First-principles data

Calculations on Sn₂GeO₆ (Pbcn) with the study of doping limits (r2SCAN, against HSE06's band edges) yield a p-type doping limit relative to the valence band maximum of 1.24 eV and an EC − EF at the n-type doping limit of -1.98 eV.